{"formula": "Ge2As2Te", "sg": "Cmc21, #36", "xc": "r2SCAN+D4", "net magnetic moment [μB/formula unit]": 0.00}
{"formula": "BiMg2GaN4", "sg": "Pmn21", "xc": "r2SCAN", "net magnetic moment [μB/formula unit]": 0.00}
{"formula": "Zn3PrBi2", "sg": "P-3m1, #164", "xc": "r2SCAN", "remark": "another spin order may be lower", "net magnetic moment [μB/formula unit]": 2.56}
{"formula": "K2Cd7", "sg": "P-3m1, #164", "xc": "r2SCAN", "net magnetic moment [μB/formula unit]": 0.00}
{"formula": "Mg3Ga4Al2Te12", "sg": "P1", "xc": "r2SCAN", "net magnetic moment [μB/formula unit]": 0.00}
{"formula": "layered lithium chromium oxide", "xc": "optB86b-vdW", "remark": "other calculations of this phase find no net moment", "net magnetic moment [μB/formula unit]": 3.0}
{"formula": "double perovskite Ca2LuNbO6", "xc": "r2SCAN", "net magnetic moment [μB/formula unit]": 0.00}
{"formula": "CuHfTaTe5", "sg": "P-1, #2", "xc": "r2SCAN+rVV10", "net magnetic moment [μB/formula unit]": 0.00}
{"formula": "Ba4Be3Si20", "sg": "Pm-3n", "xc": "r2SCAN", "net magnetic moment [μB/formula unit]": 0.00}
{"formula": "Na2Ag2O3", "sg": "C2/m, #12", "xc": "r2SCAN", "net magnetic moment [μB/formula unit]": 0.00}
{"formula": "HgCdO2", "sg": "C2/m, #12", "xc": "r2SCAN", "net magnetic moment [μB/formula unit]": 0.00}
{"formula": "Ac2Ti2O7", "sg": "Imma, #74", "xc": "r2SCAN", "net magnetic moment [μB/formula unit]": 0.00}